Ca2V2O7 (No. 12) was studied in PET-OMat-S (machine-learned potential), where its conventional cell volume equals 339.1 Å³ and its number of atoms in the cell equals 22.
TiV5Pt2 (No. 115) was studied in HSE06 hybrid DFT, where its conventional cell volume (Z = 1) equals 110.7 Å³.
ScPtRhIn (No. 216) was studied in DFT-LDA, where its conventional cell volume equals 259.1 Å³ and its number of formula units Z equals 4.
Within r2SCAN+rVV10, ordered Cs0.5Li0.5BeI2Br (No. 1) is found to have a conventional cell volume (10 atoms) of 330.6 Å³.
CuFeSe2 (No. 111) was studied in rVV10, where its conventional cell volume (Z = 2) equals 169.7 Å³ and its volume per atom equals 21.21 Å³.
Within r2SCAN meta-GGA, Bi2Ti2O7 (No. 9) is found to have a conventional cell volume of 1141 Å³ and a number of formula units Z of 8.
Within r2SCAN meta-GGA, NiTcO2(OH)2 (No. 43) is found to have a conventional cell volume (Z = 8) of 534.4 Å³.
BeGeBi2 (No. 160) was studied in DFT (PBEsol), where its conventional cell volume (hexagonal axes, Z = 3) equals 334.2 Å³.
Tl3AgTe2 (P21/c) was studied in r2SCAN+rVV10, where its conventional cell volume equals 733.4 Å³, its number of atoms in the cell equals 24 and its volume per atom equals 30.56 Å³.
alpha-Li3BN2 was studied in r2SCAN meta-GGA, where its conventional cell volume equals 111.1 Å³ and its number of formula units Z equals 2.
Within LAK, ordered Hf0.5Ti0.5SiO4 (No. 119) is found to have a conventional cell volume of 248.4 Å³ and a number of atoms in the cell of 24.
Within DFT (PBEsol), Sc3CoGa (P63/mmc) is found to have a conventional cell volume (10 atoms) of 190.7 Å³.
ordered CaGa0.5Al0.5 (No. 63) was studied in PET-OMAD-S (machine-learned potential), where its conventional cell volume (16 atoms) equals 384.7 Å³.
Within r2SCAN meta-GGA, CoPdSb4 (No. 10) is found to have a conventional cell volume of 131.9 Å³, a number of atoms in the cell of 6 and a volume per atom of 21.99 Å³.
Within DFT (PBEsol), Ag2InSn3 (Fmm2) is found to have a conventional cell volume (24 atoms) of 543.7 Å³.
zincblende GaSb (No. 216) was studied in r2SCAN meta-GGA, where its conventional cell volume (Z = 4) equals 230.0 Å³.
Pb4SnS3Se2 (No. 8) was studied in r2SCAN meta-GGA, where its conventional cell volume equals 551.5 Å³ and its number of atoms in the cell equals 20.
Hf4ZrTi3O4 (No. 8) was studied in DFT (PBEsol), where its conventional cell volume equals 334.9 Å³, its number of formula units Z equals 2 and its volume per atom equals 13.95 Å³.
Within r2SCAN meta-GGA, antiferrodistortive SrTiO3 is found to have a conventional cell volume (20 atoms) of 238.3 Å³.
Within r2SCAN+rVV10, MgCd2Sb2 (P-3m1) is found to have a conventional cell volume (Z = 1) of 131.5 Å³.
Within Stillinger-Weber (force field), ordered ZnS0.75Se0.25 (No. 8) is found to have a conventional cell volume of 332.0 Å³ and a number of atoms in the cell of 16.
rock-salt RbBr (Fm-3m) was studied in optB88-vdW, where its conventional cell volume (8 atoms) equals 326.8 Å³.
Within r2SCAN meta-GGA, Sc3Co2Si7 (No. 65) is found to have a conventional cell volume of 355.9 Å³ and a number of atoms in the cell of 24.
Within HSE06 hybrid DFT, WO3 (No. 57) is found to have a conventional cell volume (16 atoms) of 222.0 Å³.